DFT results

Compound & Space group & Case & Method & Result \\
\hline
In2 O5 V1 & Cmcm, No. 63 & - & HSE & calculated E$_{gap}$ 2.74 eV \\
C1 Sn1 Ti1 Zr1 & P$\bar{3}$m1, No. 164 & - & r²SCAN & reflectance at 450 nm 48 %; reflectance at 550 nm 50 %; reflectance at 633 nm 47 %; reflectance at 650 nm 48 % \\
Fe2 La6 Zn1 & Immm, No. 71 & - & r²SCAN & mean net atomic charge of La from Bader analysis 0.68 e; mean net atomic charge of Fe from Bader analysis -1.27 e; mean net atomic charge of Zn from Bader analysis -1.53 e \\
P3 Sc1 Zn3 & P6$_{3}$/mmc, No. 194 & - & HSE & electronic dielectric constant 11.9; index of refraction 3.44; optical birefringence 0.010; electronic zero-frequency reflectivity R(0) 0.302; α$_{e}$ 23.9 Å³ per formula unit \\
triclinic IrTe2 & P-1 & - & r2SCAN+rVV10 & elastic constant C$_{11}$ 160 GPa; elastic constant C$_{12}$ 47.9 GPa; elastic constant C$_{13}$ 41.7 GPa; elastic constant C$_{22}$ 76.8 GPa; elastic constant C$_{23}$ 34.6 GPa; elastic constant C$_{33}$ 144 GPa \\
Cs1 O12 Se2 Ta3 & P$\bar{3}$m1, No. 164 & (0001) surface, top layer half a plane of Cs, then 3 O, from the bulk band edges & r²SCAN & conduction band minimum below the vacuum level 2.47 eV \\
La5Sn2O12 & C2/m & (11-2) surface, ending in O over SnO4, O and 5 La & r²SCAN & direction-averaged surface stress (tensile positive) 1.1 N/m \\
Au1 Ge1 Tm1 & P6$_{3}$mc, No. 186 & - & r²SCAN & formation energy from the elements -0.90 eV per atom \\
Fe3 O10 P2 & P2$_{1}$/c, No. 14 & 600 K & r2SCAN+U & 50% thermal conductivity accumulation frequency 62 1/cm; 90% thermal conductivity accumulation frequency 278 1/cm \\
InCrTeO6 & P-31c & - & r2SCAN with spin–orbit coupling & Cr orbital magnetic moment (spin quantization axis along [−0.03 0 1]) -0.027 Bohr magnetons; Cr orbital magnetic moment (spin quantization axis along [1 0 0.01]) -0.025 Bohr magnetons \\
Al1 Au5 & C2/m, No. 12 & - & r²SCAN & EFG tensor eigenvalue V$_{zz}$ for Al 1.10 ×10²¹ V/m²; quadrupole asymmetry parameter for aluminum 0.46; magnitude of C$_{Q}$(Al) 3.91 MHz; highest nuclear quadrupole resonance frequency of aluminum 1.13 MHz \\
CuAu8In2 & C2/m & - & r²SCAN & EFG tensor eigenvalue V$_{zz}$ for Cu -1.38 ×10²¹ V/m²; quadrupole asymmetry parameter for copper 0.10; magnitude of C$_{Q}$(Cu) 7.34 MHz; highest nuclear quadrupole resonance frequency of copper 3.68 MHz; EFG tensor eigenvalue V$_{zz}$ for In -3.94 ×10²¹ V/m²; quadrupole asymmetry parameter for indium 0.85 \\